Computed values

| crystal | space group | functional | remark | result |
|---|---|---|---|---|
| AlGaO₃ | R32, #155 | MACE-MPA-0 (machine-learned potential) | - | cell volume (hexagonal axes) 280.0 Å³; number of atoms in the cell 30 |
| InScN2 | P4/mmm | MACE-MPA-0 (machine-learned potential) | - | volume of the unit cell 49.01 Å³; number of formula units Z 1 |
| Zn₂SiS₄ | Fd3̄m, #227 | DFT (PBEsol) | - | cell volume V (Z = 8) 979.9 Å³ |
| NaCuMnGeO₄ | P2/c, #13 | r2SCAN+U | - | cell volume (Z = 4) 357.8 Å³ |
| FePt₄Ni₄ | I4/mmm, #139 | r2SCAN+rVV10 | - | unit cell volume 231.1 Å³; number of formula units Z 2; volume per atom 12.84 Å³ |
| sodium bismuth sulfide | Pm, #6 | DFT (PBEsol) | - | unit cell volume 187.3 Å³; number of formula units Z 2; volume per atom 23.41 Å³ |
| Mg5Hg3 | P63/mcm | DFT (r2SCAN) | - | unit cell volume 345.0 Å³; number of atoms in the cell 16 |
| W₅Mo | C2/m, #12 | DFT (r2SCAN) | - | volume of the unit cell 190.4 Å³; number of atoms in the cell 12 |
| Mg₃In₅ | I4/mmm, #139 | r2SCAN+rVV10 | - | cell volume V 370.6 Å³; number of atoms in the cell 16 |
| α-PbO2-type silica | - | DFT (PBE) | - | volume of the unit cell 94.67 Å³; number of formula units Z 4; volume per atom 7.889 Å³ |
| La4Ge3 | I-43d | r2SCAN+rVV10 | - | conventional cell volume (Z = 4) 816.2 Å³; volume per atom 29.15 Å³ |
| Ir3CoSi2 | Pmc21 | SevenNet-l3i5 (machine-learned potential) | - | volume of the unit cell 158.1 Å³; number of formula units Z 2 |
| TiMo₃CN₃ | P3m1, #156 | r2SCAN+SOC | - | conventional cell volume (Z = 1) 79.97 Å³ |
| MoRh₂Al₃ | P4/mmm, #123 | DFT (PBEsol) | - | cell volume V 82.29 Å³; number of formula units Z 1; volume per atom 13.72 Å³ |
| nickel stannate | R3̄, #148 | DFT (PBEsol) | - | conventional cell volume (hexagonal axes, 30 atoms) 330.2 Å³; volume per atom 11.01 Å³ |
| ordered ReS₁.₂₅Se₀.₇₅ | P3m1, #156 | r2SCAN+D3(BJ) | - | volume of the conventional unit cell (12 atoms) 227.5 Å³ |
| Pb5Zr4TiO15 | Cm | DFT (r2SCAN) | - | volume of the unit cell (50 atoms) 719.0 Å³ |
| Ge₁₀Te₃ | Im3̄, #204 | r2SCAN+rVV10 | - | cell volume V (52 atoms) 1285 Å³ |
| PbZnSe2 | P3m1 | PET-MAD-S 1.6 (machine-learned potential) | doubtful: it relaxed to a cell whose proportions differ from the given one's by over 8% | unit cell volume 326.7 Å³; number of formula units Z 3; volume per atom 27.22 Å³ |
| Ba₃Ti₂Nb₂O₁₂ | R3m, #160 | hybrid DFT (HSE06) | - | volume of the unit cell (hexagonal axes) 1555 Å³; number of formula units Z 6; volume per atom 13.64 Å³ |
| zirconium diselenide | P3̄m1, #164 | PBE+D3(BJ) | - | cell volume V (Z = 1) 72.95 Å³; volume per atom 24.32 Å³ |
| NbRuSi | P6̄m2, #187 | r2SCAN+rVV10 | - | unit cell volume 44.03 Å³; number of atoms in the cell 3 |
| MnCoPtNi | Pmmm, #47 | DFT (PBEsol) | - | unit cell volume 47.47 Å³; number of atoms in the cell 4; volume per atom 11.87 Å³ |
| CdI2-type vanadium diiodide | - | MACE-MPA-0+D3(BJ) (machine-learned potential) | - | cell volume V (Z = 1) 97.31 Å³ |